r2SCAN+U gives Ba2CoRuO6 (space group C2/m) a root-mean-square displacement of Ba along one axis at 0 K of 0.037 angstrom, a root-mean-square displacement of Co along one axis at 0 K of 0.037 angstrom, a root-mean-square displacement of Ru along one axis at 0 K of 0.030 angstrom and a root-mean-square displacement of O along one axis at 0 K of 0.057 angstrom.
hybrid DFT (HSE06) gives Cs3PbGe2Br9 (space group P-3m1) a theoretical E_g of 1.27 eV.
r2SCAN+rVV10 gives CH6BeBr3P (space group Pc) a VB1–VB2 splitting of 0.00 eV.
DFT (r2SCAN) predicts that platinum monoboride (space group Cmcm) (lattice fixed to that of NiB) has a frequency of the lowest Γ-point optical mode (negative values denote imaginary frequencies) of 192.6 cm⁻¹.
r2SCAN+U+rVV10 predicts that chromium pentafluoride (space group P2_1) has a first-order pressure coefficient of the electronic gap of -35.5 meV/GPa, a theoretical volume deformation potential of the band gap a_V of 0.51 eV, a theoretical rate of change of the minimum vertical gap with the natural logarithm of volume of 0.49 eV, a normalized volume derivative of the magnetic moment, (V/M)(dM/dV) of 0.00 and a bulk modulus (K) of 14.3 GPa.
r2SCAN+rVV10 gives CuP4S3Br (space group P-1) an electron effective mass of 3.40 m0.
DFT-PBEsol gives HfLiZn (space group P-6m2) a bulk elastic modulus of 75 GPa.
DFT (r2SCAN) gives AgB2O4 (space group I-42d) a first-order pressure coefficient of the electronic gap of 0.3 meV/GPa, a theoretical volume deformation potential of the band gap a_V of -0.05 eV, a theoretical rate of change of the minimum vertical gap with the natural logarithm of volume of -0.05 eV, a normalized volume derivative of the magnetic moment, (V/M)(dM/dV) of 0.01 and a bulk modulus (K) of 170 GPa.
DFT (r2SCAN) gives Mg5Au2Sn2 (space group Cmce) an ε′(633 nm) of -25 and an imaginary part of the dielectric function at 633 nm of 26.
the study of adsorption in HSE06 (starting from r2SCAN's structures) gives the (112) surface of Ta2Ge (space group I4/mcm) a DFT-HSE06 adsorption energy of atomic oxygen of -2.587 eV.
DFT (r2SCAN) gives Rh4Ir5 (space group Immm) a lightness in the CIE L*a*b* color space of 91, an a* coordinate in CIELAB color space of -1, a b* value of 1 and a CIELAB chroma of 1.
hybrid DFT (HSE06) predicts that NbAgCu4 (space group F-43m) (remark: without LO-TO splitting) has a highest phonon wavenumber at q = 0 (without LO–TO splitting) of 342 cm⁻¹.
DFT (r2SCAN) gives a (001)-oriented Sr2Ru3O10 surface (space group P-1) (half a layer of O termination above O and Sr) an electron work function of 4.95 eV.
r2SCAN+rVV10 gives C8H8Cd2N16 (space group P2_1/c) an electron DOS effective mass of 16 m0, a N_C (300 K) of 1.6e+21 per cm³, a spacing of the two lowest CBs of 0.00 eV, a hole mass of 18 m0, a density-of-states mass m_d* for holes of 14 m0 and a VB effective density of states at room temperature of 1.4e+21 per cm³.
r2SCAN+rVV10 gives R32 Ni3Se2(11-20) on R-3m LaSb5O12(10-14), fit 2 (remark: this method failed a lab check: work of separation) an ideal work of separation of 1.81 J m-2.
DFT (r2SCAN) gives Ca3Mn3N5 (space group P-1) a stiffness coefficient c44 of 51.2 GPa, a stiffness coefficient c55 of 49.3 GPa, a stiffness coefficient c66 of 56.0 GPa, a stiffness coefficient c14 of -8.0 GPa, a stiffness coefficient c15 of -3.6 GPa and a stiffness coefficient c16 of -12.9 GPa.